Computed values

r2SCAN meta-GGA gives In₄Se₅ (space group P3̄m1) a cell volume V of 233.2 Å³, a number of atoms in the cell of 9 and a volume per atom of 25.91 Å³.